Computed values

| Crystal | observed | Theory | Remark | Result |
|---|---|---|---|---|
| AlAs(001)–Mo3Si interface | - | r2SCAN with HSE06 band edges | this method failed a lab check: a barrier's change between two contacts on one III–V crystal; this method failed a lab check: a barrier's change between two nitrides or other such compounds on Si or Ge | n-type SBH 0.87 eV; p-type SBH 1.12 eV |
| InGaAs2(001)–YIr interface | - | r2SCAN with HSE06 band edges | this method failed its lab check | n-type SBH -0.39 eV; p-type SBH 0.90 eV |
| film of Pd(100) on CsCuO(110) | - | r2SCAN+rVV10 with HSE06 band edges | this method failed a lab check: a barrier's change between two metals on one substrate | n-type SBH 1.56 eV; p-type SBH 0.626 eV |
| monolayer ZrSe2 on IrTe2 | - | r2SCAN+rVV10 with HSE06 band edges | this method failed a lab check: a barrier's change between two contacts, against spectra | n-type SBH 0.269 eV; p-type SBH 0.774 eV |
| film of NdMg2(111) on hexagonal GaN(10-10) | - | r2SCAN+rVV10 with HSE06 band edges | this method failed a lab check: a barrier's change between two metals on one substrate; 4f levels left out | n-type SBH 0.571 eV; p-type SBH 2.63 eV |
| Si(111)–FeCo2Si interface | - | r2SCAN with HSE06 band edges | this method failed its lab check | n-type SBH 0.42 eV; p-type SBH 0.70 eV |
| film of Pd(001) on CuAlO2(01−12) | - | r2SCAN+rVV10 with HSE06 band edges | - | n-type SBH 2.05 eV |
| H-terminated diamond(111)–CoSn2 interface | - | r2SCAN with HSE06 band edges | this method failed its lab check | n-type SBH 4.80 eV; p-type SBH 0.49 eV |
| GaN(000-1)–PdBi2 interface | - | r2SCAN with HSE06 band edges | this method failed its lab check | n-type SBH 1.88 eV; p-type SBH 1.28 eV |
| film of NbP(103) on hexagonal CdSe(10-10) | - | r2SCAN+rVV10 with HSE06 band edges | this method failed a lab check: a barrier's change between two metals on one substrate | n-type SBH 0.175 eV; p-type SBH 1.28 eV |
| amorphous Hf0.9Al0.1O1.95 on 4H-SiC | - | r2SCAN with hybrid band edges | a learned potential made the glass; this method failed a lab check: barrier for electrons | electron barrier height 0.652 eV |
| film of Pb(100) on AlInN2(100) [wurtzite (11-20)] | - | r2SCAN+rVV10 with HSE06 band edges | this method failed a lab check: a barrier's change between two metals on one substrate | n-type SBH 0.829 eV; p-type SBH 1.69 eV |
| Pm-3m ThTe(110) on F-43m BN(110) | - | r2SCAN+rVV10 with HSE06 band edges | this method failed a lab check: a barrier's change between two metals on one substrate | n-type SBH 2.46 eV; p-type SBH 3.33 eV |
| film of Li(110) on YOF(0001) | - | r2SCAN+rVV10 with HSE06 band edges | - | n-type SBH 1.13 eV |
| Pm-3m MgAg(100) on F-43m BN(110) | - | r2SCAN+rVV10 with HSE06 band edges | this method failed a lab check: a barrier's change between two metals on one substrate | n-type SBH 2.11 eV; p-type SBH 3.68 eV |
| film of W(110) on LiF(001) | - | r2SCAN+rVV10 with HSE06 band edges | - | n-type SBH 5.76 eV |
| film of PtGe(001) on MgCl2(0001) | - | r2SCAN+rVV10 with HSE06 band edges | this method failed a lab check: a barrier's change between two metals on one substrate | n-type SBH 2.55 eV; p-type SBH 4.45 eV |
| film of NiAl(110) on KNdS2(10-14) | - | r2SCAN+rVV10 with HSE06 band edges | this method failed a lab check: a barrier's change between two metals on one substrate; 4f levels left out | n-type SBH 1.01 eV; p-type SBH 2.07 eV |
| Fm-3m Co(100) on I-4 ZnAl2Se4(100) | - | r2SCAN+rVV10 with HSE06 band edges | this method failed a lab check: a barrier's change between two metals on one substrate | n-type SBH 1.95 eV; p-type SBH 1.28 eV |
| film of hexagonal C(0001) on Ba2OTe(001) | - | r2SCAN+rVV10 with HSE06 band edges | this method failed a lab check: a barrier's change between two metals on one substrate | n-type SBH 2.17 eV; p-type SBH 0.25 eV |
| Cu(111) on La2SiO5(−101) (X1 oxyorthosilicate structure) | - | r2SCAN+rVV10 with HSE06 band edges | - | n-type SBH 2.88 eV |
| B0.6Ga0.4O1.5/InAs gate stack | - | r2SCAN with hybrid band edges | a learned potential made the glass; this method failed its lab check | electron barrier height 3.417 eV; hole barrier height 3.695 eV |
| film of Cu(001) on tetragonal zirconia-structured ZrO2(001) | Cu on ZrO2: Schottky barrier for electrons = 3.25 eV (ALD film on (100) Si, internal photoemission) | r2SCAN+rVV10 with HSE06 band edges | - | n-type SBH 1.12 eV |
| Pm-3m YPt3(100) on R-3m AgInO2(01-12) | - | r2SCAN+rVV10 with HSE06 band edges | this method failed a lab check: a barrier's change between two metals on one substrate | n-type SBH -0.0748 eV; p-type SBH 1.69 eV |
| P-3m1 Ag2F(01-11) on C2/m Zn2V2O7(110) | - | r2SCAN+rVV10 with HSE06 band edges | this method failed a lab check: a barrier's change between two metals on one substrate | n-type SBH 0.373 eV; p-type SBH 3.08 eV |
| film of Fe(110) on SiO2(100) [P41212] | - | r2SCAN+rVV10 with HSE06 band edges | this method failed a lab check: a barrier's change between two metals on one substrate | n-type SBH 3.32 eV; p-type SBH 4.24 eV |
| film of Pt(110) on La2O2Te(103) | - | r2SCAN+rVV10 with HSE06 band edges | this method failed a lab check: a barrier's change between two metals on one substrate | n-type SBH 1.82 eV; p-type SBH 0.800 eV |
| BAs(001)–V interface | - | r2SCAN with HSE06 band edges | this method failed a lab check: a barrier's change between two contacts on one III–V crystal; this method failed a lab check: a barrier's change between two nitrides or other such compounds on Si or Ge | n-type SBH 0.846 eV; p-type SBH 0.915 eV |
| film of Pd(111) on KCl(001) | - | r2SCAN+rVV10 with HSE06 band edges | - | n-type SBH 3.16 eV |
| film of Cu(110) on Cs2GeF6(110) | - | r2SCAN+rVV10 with HSE06 band edges | this method failed a lab check: a barrier's change between two metals on one substrate | n-type SBH 2.19 eV; p-type SBH 6.61 eV |
| c-BN(001)–RhO2 interface | - | r2SCAN with HSE06 band edges | this method failed its lab check | n-type SBH 4.32 eV; p-type SBH 1.46 eV |
| PdGa5 on AlN(000-1) | - | r2SCAN with HSE06 band edges | this method failed its lab check | n-type SBH 2.86 eV; p-type SBH 2.75 eV |